We ran hybrid DFT (HSE06) on CsCuHfTe3 in P2_1/m and found that its theoretical energy band gap is 0.69 eV. We ran DFT (r2SCAN) on ZrTaNbIr in F-43m and found that its minimum Ta–Nb interatomic distance is 2.83 Å, its minimum Zr–Ir interatomic distance is 2.83 Å and its minimum Zr–Nb interatomic distance is 2.83 Å. We ran rev-vdW-DF2 on a two-dimensional (2D) nanosheet of CGeInV in R3m (4 layers thick) and found that its average nearest-neighbor distance is 2.319 Å, its distance between the outermost atomic planes is 29.59 Å and its average interlayer distance d is 8.214 Å. We ran hybrid DFT (HSE06) on BPt in Fmmm and found that its theoretical energy band gap is 0.00 eV. When LiO4Ti2 in C2/m is calculated with r²SCAN+U, the rigidity modulus is 68.2 GPa, the E is 178 GPa, the Poisson ratio is 0.30, the ρ is 3.66 g/cc, the bulk modulus is 151 GPa and the elastic anisotropy (universal index) is 0.97. When F6NiSnZn in P312 is calculated with r²SCAN+U, the magnetic moment is 0.00 μB per atom. We ran DFT (r2SCAN) on Au2CuZn6 in C2/m and found that its reflectivity for light of wavelength 450 nm is 72 %, its reflectivity for light of wavelength 550 nm is 77 %, its reflectivity for light of wavelength 633 nm is 77 % and its reflectivity for light of wavelength 650 nm is 77 %. We ran DFT (r2SCAN) on Al2Ba3Ge3 in Cmcm and found that its average volume of barium atoms by Bader partitioning is 30.2 Å^3, its average volume of aluminum atoms by Bader partitioning is 14.2 Å^3 and its average volume of germanium atoms by Bader partitioning is 37.7 Å^3. We ran DFT (r2SCAN) on HfNi2Ta3 in Fmm2 and found that its formation energy from the elements is -0.25 eV atom⁻¹. We ran DFT (r2SCAN) on Cs2UO4 in I4/mmm and found that its ρ is 6.495 g/cc, its average nearest-neighbor distance is 2.350 Å, its cell parameter a is 4.403 Å, its c-axis length is 14.98 Å and its avg. NN distance at the Cs site (9 neighbors) is 3.180 Å. In the lab, it shows a density of 6.6 g/cm³ (tetragonal, 298 K) and a = 4.4, c = 14.831 Å (ceramic, 298 K, hot-pressed sample, powder XRD). We ran DFT (r2SCAN) on Ba4MgSn3O12 in Im-3m and found that its bulk modulus B is 131 GPa. When Co2In3Sc3Zn in P-6 is calculated with DFT (r2SCAN), the theoretical energy band gap is 0.00 eV. We ran DFT (r2SCAN) on the (11-2) surface of La11V4O26 in P-1 (ending in 6 O over 2 O) and found that its surface energy per unit area is 0.68 J/m^2. We ran DFT (r2SCAN) on Ca2ScAlS5 in Cmc21 and found that its constant-volume specific heat capacity at 298 K is 0.642 kJ/(kg K). We ran DFT (r2SCAN) on MgMn2RuC in P4/mmm and found that its g(EF) is 0.31 per eV per atom. We ran PET-OMAD-S (machine-learned potential) on LuIn2Te2S2 in Cm and found that its frequency of the lowest Γ-point optical mode (negative values denote imaginary frequencies) is 16.38 cm^-1. When MoSe10Ta4 in Cm is calculated with r²SCAN+rVV10, the resistivity–mean free path product along the worst axis is 142 ×10⁻¹⁶ Ω m² and the degree of spin polarization of the current is 59 %. We ran hybrid DFT (HSE06) on a substitutional Li impurity at the Ga site (Li_Ga) in non-crystalline gallium-oxygen (40 at.% Ga and 60 at.% O) (averaged over sites) (remark: this method failed its lab check; a learned potential made the glass) and found that its (0/-1) charge transition level above the VBM is 1.92 eV, its (0/-1) charge transition level below the CBM is 1.83 eV, its (-1/-2) charge transition level above the VBM is 1.32 eV, its (-1/-2) charge transition level below the CBM is 2.43 eV, its (0/-2) charge transition level above the VBM is 1.62 eV and its (0/-2) charge transition level below the CBM is 2.13 eV. When Mo-doped Ag at 450 K is calculated with DFT (r2SCAN), the grain boundary segregation free energy is -0.034 eV, the solute segregation energy at the strongest trapping site is -0.066 eV and the volume increase per atom of solute in solid solution is 1.73 Å^3. When AsO6SbSr in P312 is calculated with hybrid DFT (HSE06) (remark: doubtful), the directional harmonic mean hole mass ⟨1/mh*⟩⁻¹ is 5.075 m_e. We ran DFT (r2SCAN) on Ge3La3Pd2 in Cmcm and found that its Drude plasma energy ħΩ_p is 2.05 eV, its root mean square (RMS) electron velocity on the Fermi surface is 3.07 ×10⁵ m/s, its λ × ρ0 is 38.7 ×10⁻¹⁶ Ω m², its minimum plasma energy ħω_p is 1.19 eV, its maximum plasma energy ħω_p is 2.73 eV and its ρλ product along the best axis is 24.4 ×10⁻¹⁶ Ω m². We ran r²SCAN+rVV10 on S4SnTl4 in P2_1/c and found that its formation energy from the elements is -0.50 eV atom⁻¹. When SrAu2ZnGa2 in P-3m1 is calculated with DFT (r2SCAN), the bulk modulus B is 75 GPa. When YTeBr in Pmmn (-1% biaxial strain in the (001) plane) is calculated with rVV10, the strain energy is 1.910 meV/atom and the average in-plane stress (σxx + σyy)/2 (tensile > 0) is -0.890 GPa. We ran optB88-vdW on a two-dimensional (2D) nanosheet of Cl4NaOOs in C2/m (2 layers thick) (remark: doubtful) and found that its magnetic moment is 0.00 μB per atom. When Nb4O5(100) on a GaP(110) substrate is calculated with r²SCAN+rVV10, the shortest interfacial contact distance is 1.93 Å and the interfacial dipole energy is -0.41 eV. We ran r²SCAN shifted to the HSE06 gap on NbO6Ta2 in P4_2/mnm and found that its static index of refraction (electronic only) is 3.69, its electronic part of the relative permittivity (εel) is 13.6, its optical anisotropy Δn in the long-wavelength limit is 0.937, its refractive-index anisotropy at 589 nm is 4.447 and its threshold energy for direct absorption of 1 per micrometer is 1.09 eV. When a substitutional Al impurity at the Si site (Al_Si) in La2O5Si in C2/c is calculated with r²SCAN with HSE06 band edges, the emission FWHM at 300 K for electron capture in charge state 0 is 0.70 eV. We ran r²SCAN+rVV10 on AuInSe3Sn in Cmcm and found that its electron effective mass is 0.38 m_e. We ran DFT (r2SCAN) on La4N2S3 in Pnnm and found that its minimum La–N interatomic distance is 2.35 Å and its minimum La–S interatomic distance is 2.96 Å. When the Ga2PbSe2Te2 (023) surface in Cccm is calculated with r²SCAN+rVV10, the surface energy per unit area is 0.36 J/m^2. When B6Ba2Ni9 in R-3c is calculated with DFT (r2SCAN), the absorption cross section per particle volume (C_abs/V) for a small sphere immersed in water, 400 to 700 nm is 19 μm²/μm³ and the absorption cross section per particle volume (C_abs/V) for a small sphere immersed in water, 700 to 1350 nm is 5.9 μm²/μm³.